Y3Au2Zn9 (Immm) was studied in r²SCAN, where its DOS(EF) (with SOC) equals 0.38 per eV per atom.

the Sr-Ag-Ga-Sn compound SrAg₂GaSn (I4mm, #107) was studied in r²SCAN, where its EFG tensor eigenvalue Vzz for Ga equals 1.88 ×10²¹ V/m², its Ga quadrupolar asymmetry parameter ηQ equals 0.00, its Ga quadrupolar coupling constant CQ (absolute value) equals 7.77 MHz, its highest zero-field quadrupole resonance frequency of the Ga nuclei equals 3.89 MHz, its EFG tensor eigenvalue Vzz for Sn equals 7.96 ×10²¹ V/m² and its Sn quadrupolar asymmetry parameter ηQ equals 0.00.

Within r²SCAN, a (100)-oriented surface of strontium cobalt gold nitride Sr₂CoAuN (P4/mmm, #123) (outermost layer SrCoN, subsurface SrAu and, on the other side, outermost layer SrAu, subsurface SrCoN) is found to have a surface energy γ̄ (mean of top and bottom surfaces) of 0.74 J/m² and a mean direction-averaged surface stress (tensile positive) of 0.7 N/m.

Within r2SCAN+rVV10, the rubidium barium uranium sulfide Rb₂BaU₂S₇ (I4/mmm, #139) is found to have a Ba quadrupolar coupling constant CQ (absolute value) of 2.54 MHz and a highest zero-field quadrupole resonance frequency of the Ba nuclei of 1.27 MHz.

Within HSE06+D3, the manganese telluride MnTe (F4̄3m, #216) is found to have a magnetization M of 0.0 μ_B/atom.

Within r2SCAN+rVV10, CdAu2SiSe2S2 (C2) is found to have a magnetization M of 0.0 μ_B/atom.

trirutile ZnTa₂O₆ (uniaxial strain ε = +1.5% along [001]) was studied in r²SCAN, where its E_strain equals 2.267 meV/atom and its axial stress under uniaxial loading (tensile positive) equals 4.201 GPa.

the calcium manganese iridium silicide Ca₂MnIr₃Si₄ (P4̄m2, #115) was studied in r²SCAN, where its Mn quadrupolar coupling constant CQ (absolute value) equals 18.7 MHz and its highest zero-field quadrupole resonance frequency of the Mn nuclei equals 5.62 MHz.

BaAg(SeO3)2 (C2/c) was studied in r²SCAN, where its calculated band-gap energy equals 0.5 eV.

AmSe₂I₂ (P1̄, #2) was studied in r2SCAN+rVV10, where its ΔHf equals -1.0 eV atom⁻¹.

A self-trapped electron in cadmium tin fluoride CdSnF₆ (R3̄, #148) was studied in r²SCAN, where its polaron binding energy equals 0.05 eV, its level position below the CBM equals 1.59 eV and its structural distortion energy ΔE_dist equals 1.54 eV.

Within r²SCAN, Ti2MnIr2AuGa2 (Pmm2) is found to have a maximum sphere-projected spin moment of 3.15 μ_B.

Within r²SCAN, the Y-Pd-Al compound Y₃Pd₁₂Al (P4/mmm, #123) is found to have an unscreened plasma energy of the conduction electrons of 3.70 eV, a minimum principal-axis bare plasma energy ħω_p,min of 3.23 eV, a lowest plasmon energy ħω_pl of 9.49 eV, a solar energy absorption of an opaque layer of 47 %, a luminous transmittance of a 10 nm thick film of 19 % and a spectral extent of optical hyperbolicity of 0.00 eV.

the uranium silicide USi₂ (I4₁/amd, #141) was studied in r²SCAN, where its 6d-projected electron count per U site in the occupied bands equals 2.9, its occupied U 6d band center relative to the Fermi level equals -3.37 eV, its 5f-projected electron count per U site in the occupied bands equals 3.0, its occupied U 5f band center relative to the Fermi level equals -0.69 eV, its 3p-projected electron count per Si site in the occupied bands equals 2.6 and its occupied Si 3p band center relative to the Fermi level equals -4.09 eV.

Within HSE06, the lanthanum palladium silver antimonide La₂Pd₄AgSb₃ (C222, #21) is found to have a N(E) within ~0.4 eV of EF of 0.294 states/eV per atom.

the calcium palladium arsenide CaPd₂As₂ (P4/nmm, #129) was studied in r²SCAN, where its interband imaginary permittivity ε″ at 0.5 eV equals 70, its interband imaginary permittivity ε″ at 0.75 eV equals 55, its interband imaginary permittivity ε″ at 1 eV equals 34, its interband imaginary permittivity ε″ at 1.25 eV equals 30, its interband imaginary permittivity ε″ at 1.5 eV equals 21 and its interband imaginary permittivity ε″ at 2 eV equals 8.8.

Within r²SCAN, the barium copper uranium oxide Ba₂CuUO₆ (I4/m, #87) (temp. 300 K) is found to have a cubic force at classical thermal amplitudes (% of harmonic) of 15, a four-phonon percentage of the total scattering rate of heat-carrying phonons of 18 and a percentage contribution of tunneling to thermal conductivity of 16.

Within r2SCAN+rVV10, the terbium holmium chloride TbHoCl₆ (C2, #5) is found to have a cell volume per atom of 30 Å3/atom.

Within r²SCAN, BaGa₂B₂O₇ (Cmcm, #63) (temp. 300 K) is found to have a phononic part of the thermal conductivity for heat flow along the crystallographic a axis of 3.1 W/m-K, a lattice thermal conductivity along the b axis of 3.9 W/m-K and a κL along c of 4.6 W/m-K.

the Ag-Zn-In compound Ag₂ZnIn₂ (C2/c, #15) was studied in r²SCAN, where its average Bader volume per Ag atom equals 19.7 Å³, its average Bader volume per Zn atom equals 16.1 Å³ and its average Bader volume per In atom equals 21.6 Å³.

CaV2O4 (P21/m) was studied in r2SCAN+U, where its magnetization M equals 0.0 μ_B/atom.

NiTiO₃ (0001) on a GeSb₂Te₄ (0001) substrate was studied in r2SCAN+rVV10 with HSE06 band edges, where its valence-band edge of NiTiO₃ above that of GeSb₂Te₄ equals -1.31 eV.

the cesium rubidium gold antimonide Cs₃Rb₂AuSb₂ (R3̄m, #166) was studied in PBEsol, where its cell volume per atom equals 42 Å3/atom.

Within r²SCAN, Sr3GaGe3 (C2/m) is found to have a N(EF) of 0.23 per eV per atom.